La3Sc5O12 (Ia-3d) by r²SCAN → K_0 135 GPa
Co2NbSn (Fm-3m) by r²SCAN → K_0 188 GPa
Co3Fe4 (R-3m, no. 166) by r²SCAN → K_0 198 GPa
Ba3O9PbSn2 (P-3m1, no. 164) by GGA-PBEsol → K_0 137 GPa
CdHg2O6S (P-1, no. 2) by r2SCAN+rVV10 → K_0 70 GPa
Co3Er2Si5 (C2/c, no. 15) by r²SCAN → K_0 153 GPa
Nb4Pt9Ti4 (I4mm, no. 107) by GGA-PBEsol → K_0 238 GPa
BeF4Mg (Cmcm, no. 63) by r²SCAN → K_0 61 GPa
CoIr2Sc3 (P-3m1, no. 164) by r²SCAN → K_0 151 GPa
CrH6Li3 (C2/m, no. 12) by GGA-PBEsol → K_0 43 GPa
Ba5O11Ru2 (C2/c, no. 15) by r²SCAN → K_0 92 GPa
CHf2Nb (R-3m, no. 166) by r²SCAN → K_0 156 GPa
Bi3Ga4S8Sb (R-3m, no. 166) by PET-OMat-S (machine-learned potential) → K_0 51 GPa
Ca3O6Sb (R-3, no. 148) by r²SCAN → K_0 106 GPa
Fe3LiTe4 (P-43m, no. 215) by r²SCAN → K_0 39 GPa
AuBPdPt (R3m, no. 160) by r²SCAN → K_0 168 GPa
F5SbSn (Cc, no. 9) by r²SCAN → K_0 14 GPa
Mo2NiRh (Cmmm, no. 65) by GGA-PBEsol → K_0 279 GPa
PbGe5Si2 (Pmm2) by GGA-PBEsol → K_0 64 GPa
La8NiAu2 (C2/m) by r²SCAN → K_0 37 GPa
Cu2Ga3K (Cmcm, no. 63) by r²SCAN → K_0 66 GPa
Co3Pt (Imm2) by r²SCAN → K_0 229 GPa
orthorhombic Cs2MoO4 by r2SCAN+rVV10 → K_0 26 GPa
Li3Pd2CuH9 (P4/mmm) by r²SCAN → K_0 87 GPa